Simulation summary

Within r²SCAN shifted to the HSE06 gap, Al2GeS4 in C2/m is found to have a long-wavelength refractive index of 2.94, a high-frequency dielectric constant ε∞ of 8.66, a refractive index at 589 nm of 3.48, a long-wavelength birefringence of 0.406, a refractive-index anisotropy at 589 nm of 0.790 and a photon energy hν at the 1 per micron onset of direct absorption of 2.14 eV.
KBeAs in Pnma was studied in r²SCAN shifted to the HSE06 gap, where its long-wavelength refractive index equals 2.42, its high-frequency dielectric constant ε∞ equals 5.87, its refractive index at 589 nm equals 2.71, its long-wavelength birefringence equals 0.391, its refractive-index anisotropy at 589 nm equals 0.609 and its photon energy hν at the 1 per micron onset of direct absorption equals 2.84 eV.
MnCs3Cl6 in I4/mmm was studied in r²SCAN+U+rVV10 shifted to the HSE06 gap, where its long-wavelength refractive index equals 1.72, its high-frequency dielectric constant ε∞ equals 2.96, its refractive index at 589 nm equals 1.79, its long-wavelength birefringence equals 0.137, its refractive-index anisotropy at 589 nm equals 0.200 and its photon energy hν at the 1 per micron onset of direct absorption equals 3.10 eV.
C10H8N2O4Zn in P-1 was studied in r²SCAN+rVV10 shifted to the HSE06 gap, where its long-wavelength refractive index equals 1.83, its high-frequency dielectric constant ε∞ equals 3.34, its refractive index at 589 nm equals 1.89, its long-wavelength birefringence equals 0.294, its refractive-index anisotropy at 589 nm equals 0.322 and its V-number equals 17.
Within r²SCAN shifted to the HSE06 gap, Ti2PuBa3O9 in P-3m1 is found to have a long-wavelength refractive index of 2.17, a high-frequency dielectric constant ε∞ of 4.71, a refractive index at 589 nm of 2.24, a long-wavelength birefringence of 0.040, a refractive-index anisotropy at 589 nm of 0.057 and a V-number of 21.
Ba2VB2O6 in C2/m was studied in r²SCAN+U shifted to the HSE06 gap, where its long-wavelength refractive index equals 1.85, its high-frequency dielectric constant ε∞ equals 3.41, its refractive index at 589 nm equals 1.87, its long-wavelength birefringence equals 0.096, its refractive-index anisotropy at 589 nm equals 0.104 and its V-number equals 44.
C4H10AuO2PSe2 in Iba2 was studied in r²SCAN+rVV10 shifted to the HSE06 gap, where its long-wavelength refractive index equals 2.00, its high-frequency dielectric constant ε∞ equals 4.01, its refractive index at 589 nm equals 2.15, its long-wavelength birefringence equals 0.233, its refractive-index anisotropy at 589 nm equals 0.471 and its photon energy hν at the 1 per micron onset of direct absorption equals 2.51 eV.
Within r²SCAN+rVV10 shifted to the HSE06 gap, Bi4SnSe7 in P-3m1 is found to have a long-wavelength refractive index of 4.30, a high-frequency dielectric constant ε∞ of 18.4, a refractive index at 589 nm of 5.63, a long-wavelength birefringence of 0.180, a refractive-index anisotropy at 589 nm of 0.940 and a photon energy hν at the 1 per micron onset of direct absorption of 1.13 eV.
Within r²SCAN shifted to the HSE06 gap, AgSm3SiS7 in P63 is found to have a long-wavelength refractive index of 2.57, a high-frequency dielectric constant ε∞ of 6.62, a refractive index at 589 nm of 2.73, a long-wavelength birefringence of 0.043, a refractive-index anisotropy at 589 nm of 0.059 and a V-number of 13.
Within r²SCAN+U shifted to the HSE06 gap, Cs4Rb2ZnFeO5 in Cm is found to have a long-wavelength refractive index of 1.86, a high-frequency dielectric constant ε∞ of 3.44, a refractive index at 589 nm of 1.93, a long-wavelength birefringence of 0.017, a refractive-index anisotropy at 589 nm of 0.026 and a photon energy hν at the 1 per micron onset of direct absorption of 2.67 eV.
Within r²SCAN shifted to the HSE06 gap, Cs3AcAs2O8 in P-3m1 is found to have a long-wavelength refractive index of 1.69, a high-frequency dielectric constant ε∞ of 2.86, a refractive index at 589 nm of 1.71, a long-wavelength birefringence of 0.003, a refractive-index anisotropy at 589 nm of 0.003 and a V-number of 53.
Within r²SCAN+rVV10 shifted to the HSE06 gap, Pt3P2S8 in P-3m1 is found to have a long-wavelength refractive index of 2.50, a high-frequency dielectric constant ε∞ of 6.27, a refractive index at 589 nm of 2.67, a long-wavelength birefringence of 0.147, a refractive-index anisotropy at 589 nm of 0.146 and a V-number of 11.
Within r²SCAN shifted to the HSE06 gap, CaCuMgF6 in P-31c is found to have a long-wavelength refractive index of 1.41, a high-frequency dielectric constant ε∞ of 2.00, a refractive index at 589 nm of 1.42, a long-wavelength birefringence of 0.027, a refractive-index anisotropy at 589 nm of 0.028 and a V-number of 99.
Within r²SCAN shifted to the HSE06 gap, PtZn3Nd4Ba4O15 in P63mc is found to have a long-wavelength refractive index of 2.05, a high-frequency dielectric constant ε∞ of 4.19, a refractive index at 589 nm of 2.09, a long-wavelength birefringence of 0.018, a refractive-index anisotropy at 589 nm of 0.020 and a V-number of 31.
Na4BrCl3 in Pm-3m was studied in r²SCAN shifted to the HSE06 gap, where its long-wavelength refractive index equals 1.61, its high-frequency dielectric constant ε∞ equals 2.58, its refractive index at 589 nm equals 1.63, its V-number equals 45, its photon energy hν at the 1 per micron onset of direct absorption equals 6.20 eV and its theoretical excess of the optical onset over the energy gap equals 0.01 eV.
C3H7MnNO6 in Pna21 was studied in r²SCAN+U+rVV10 shifted to the HSE06 gap, where its long-wavelength refractive index equals 1.59, its high-frequency dielectric constant ε∞ equals 2.53, its refractive index at 589 nm equals 1.61, its long-wavelength birefringence equals 0.014, its refractive-index anisotropy at 589 nm equals 0.015 and its V-number equals 52.